HSE run on M'-ytterbium tantalate, (010) surface, 2 O termination above Yb, from the bulk band edges finished: surface electron affinity = 4.2 eV
r²SCAN run on LaNiO3 [R-3c], (10-11) surface, ending in half a plane of LaO over O finished: work function = 4.3 eV
r²SCAN+U run on Cu2GdO4 [C2/c, #15] finished: volume = 11 Å³ per atom
r²SCAN+rVV10 run on N3Rb2 [Fdd2, #43] finished: exfoliation energy = 18.8 meV/Å², exfoliation energy = 89 meV/atom, layer states at Fermi level = 0.35 per eV per atom, layer work function = 2.57 eV, layer thickness between outermost nuclei = 3.90 Å
r²SCAN with HSE06 band edges run on hexagonal Ga2S3 [P61], Mg on Ga's site, site 6a at 0.01 0.33 0 finished: unpaired electrons (charge +1) = 0.00, unpaired electrons (charge 0) = 1, unpaired electrons (charge -1) = 0.00
r²SCAN with HSE06's shift run on amorphous germanium-antimony-tellurium-sulfur (19 at.% Ge, 20 at.% Sb, 16 at.% Te and 45 at.% S) (remark: a learned potential made the glass; this method failed a lab check: Tauc gap, between like materials) finished: theoretical Tauc gap = 1.403 eV
r²SCAN+D3(BJ)-ATM run on In2GaAl5N8 [Cm] (remark: doubtful: it includes the strain energy of another functional's geometry) finished: formation energy = -1.1 eV per atom
r²SCAN run on Y2Ir2Ge [C2/c] finished: states at the Fermi level per eV per atom of its element (Y 4d) = 0.79, states at the Fermi level per eV per atom of its element (Ir 5d) = 0.41, states at the Fermi level per eV per atom of its element (Ge 4s) = 0.037, states at the Fermi level per eV per atom of its element (Ge 4p) = 0.34
HSE06+SOC run on CaHfSiO5 [C2/c], holes finished: Seebeck coefficient at 900 K (doping 1e+18 per cm³) = 812 μV/K, Seebeck coefficient at 900 K (doping 1e+19 per cm³) = 614 μV/K, Seebeck coefficient at 900 K (doping 1e+20 per cm³) = 416 μV/K, Seebeck coefficient at 900 K (doping 1e+21 per cm³) = 218 μV/K
r²SCAN run on amorphous nickel-phosphorus alloy (82 at.% Ni and 18 at.% P) (remark: a learned potential made the glass) finished: harmonic heat capacity (500 K) = 0.447 J/(g K), harmonic heat capacity (600 K) = 0.452 J/(g K)
r²SCAN with HSE06 band edges run on celestine (strontium sulfate), oxygen-site nitrogen, site 8d at 0.08 0.02 0.81, in the growth that favours it most finished: formation energy with Fermi level at valence band top (charge +3) = 1.21 eV, formation energy with Fermi level at valence band top (charge +2) = 0.69 eV, formation energy with Fermi level at valence band top (charge +1) = 2.03 eV, formation energy with Fermi level at valence band top (charge 0) = 3.62 eV, formation energy with Fermi level at valence band top (charge -1) = 6.34 eV
r²SCAN+U run on F3LiV [R3c, #161] finished: energy above hull = 23 meV/atom, density = 3.51 g/cm³
r²SCAN+rVV10 run on tin sesquioxide [C2/m, #12] finished: bulk modulus = 39 GPa
GGA-PBEsol run on LaYSeP [R3m] finished: resistivity times mean free path, ρλ (mean over directions) = 18.60 10⁻¹⁶ Ω m², resistivity times mean free path, ρλ (in the basal plane) = 17.42 10⁻¹⁶ Ω m², Poisson's ratio (Hill average) = 0.258, longitudinal speed of sound in a polycrystal = 5.070 km/s, transverse speed of sound in a polycrystal = 2.896 km/s, elastic Debye temperature = 329.0 K
r²SCAN+rVV10 run on ReTeSeCl4 [I-4] finished: field gradient Vzz (Re) = -8.06 ×10²¹ V/m², field gradient's asymmetry (Re) = 0.24, quadrupole coupling size (Re) = 378 MHz, highest NQR line (Re) = 112 MHz, field gradient Vzz (Te) = -95.8 ×10²¹ V/m², field gradient's asymmetry (Te) = 0.14
r²SCAN+rVV10 run on Br8Cu2LiRb3 [P-3m1, #164] finished: magnetic moment = 0.1 μB per atom
r²SCAN run on yttrium aluminum garnet [Ia-3d, #230], hafnium diffusing interstitially, garnet, q = +2 finished: migration barrier (in all three dimensions) = 2.40 eV
r²SCAN run on In3La3Pt2Rh [P-62m, #189] finished: field gradient Vzz (In) = 3.68 ×10²¹ V/m², field gradient's asymmetry (In) = 0.95, quadrupole coupling size (In) = 68.7 MHz, highest NQR line (In) = 10.6 MHz
r²SCAN run on ilmenite-type zinc metatitanate finished: depth of the self-trapped hole's level = 0.93 eV, hole self-trapping energy = 0.26 eV
r²SCAN+SOC run on S2TlY [R-3m, #166], hole transport finished: highest power factor over relaxation time (300 K) = 2.9 ×10¹⁰ W/(m K² s), highest power factor over relaxation time (600 K) = 7.9 ×10¹⁰ W/(m K² s), highest power factor over relaxation time (900 K) = 14 ×10¹⁰ W/(m K² s)
r²SCAN run on Li2PaPt2 [R-3m, #166] finished: interband ε2 (0.5 eV) = 50, interband ε2 (0.75 eV) = 29, interband ε2 (1 eV) = 27, interband ε2 (1.25 eV) = 29, interband ε2 (1.5 eV) = 22, interband ε2 (2 eV) = 16
r²SCAN run on InNi2Pr [Pmma, #51] finished: absorption of a small sphere in water (400 to 700 nm) = 18 μm²/μm³, absorption of a small sphere in water (700 to 1350 nm) = 5.4 μm²/μm³
r²SCAN+rVV10 run on Fr4ZnAs2 [R-3m] finished: volume = 46 Å³ per atom
HSE run on hexagonal lanthanum(III) oxide, lanthanum-site silver (remark: further charges may be stable) finished: transition level above valence band (+2/0) = 1.27 eV, transition level below conduction band (+2/0) = 4.01 eV, transition level above valence band (0/-2) = 1.58 eV, transition level below conduction band (0/-2) = 3.69 eV, transition level above valence band (-2/-4) = 4.98 eV, transition level below conduction band (-2/-4) = 0.30 eV
r²SCAN run on ZrPTe [Immm] finished: electrons per atom (filled shells, Zr 4d) = 3.0, band centre from the Fermi level (filled shells, Zr 4d) = -2.68 eV, electrons per atom (filled shells, P 3p) = 3.5, band centre from the Fermi level (filled shells, P 3p) = -3.20 eV, electrons per atom (filled shells, Te 5s) = 1.8, band centre from the Fermi level (filled shells, Te 5s) = -11.10 eV
r²SCAN run on Ca2Al3Ge [Cm] finished: width of the hyperbolic range of photon energy = 0.00 eV, chroma C* = 7, lightness L* = 77, redness a* = -1, yellowness b* = -7, least plasma energy over polarisations = 2.98 eV
r²SCAN+rVV10 with HSE06 band edges run on perovskite GdScO3(110)/α-B6O(01-12) stack (remark: 4f levels left out) finished: valence offset (film less substrate) = -2.28 eV, conduction offset (film less substrate) = 1.20 eV
r²SCAN run on GaAl7O12 [R-3] finished: hole mass (in the ab plane) = 4.4 m_e, hole mass (along c) = 4.0 m_e
Boltzmann equation in the hybrid HSE06 run on HgO18W6 [P6, #168], temperature: 300 finished: mean lattice thermal conductivity at 300 K by the Boltzmann equation in HSE06 = 5.02 W/(m K), lattice thermal conductivity in HSE06 at 300 K in the worst direction = 3.12 W/(m K), ratio of the lattice thermal conductivity in HSE06 at 300 K in the best direction to that in the worst = 2.8, mean width of the phonons, as a share of their frequency, in HSE06 at 300 K = 2.1 %, share of the lattice thermal conductivity that is tunnelling between modes at 300 K by the Boltzmann equation in HSE06 = 9.62 %
r²SCAN run on FMgSbSr [P4/nmm, #129], (100) surface, FMgSbSr termination above FMgSbSr, from the bulk band edges finished: surface electron affinity = 2.4 eV
r²SCAN run on β-lanthanum scandium borate [R32, #155] finished: nearest neighbours (B–O) = 1.37 Å, nearest neighbours (Sc–O) = 2.06 Å, nearest neighbours (La–O) = 2.48 Å
r²SCAN run on MoS6SrW [C2/m, #12] finished: volume = 24 Å³ per atom